With r²SCAN, we obtain for Na5AuAs2 (P63/mmc) a net moment of 0.00 μB/formula unit.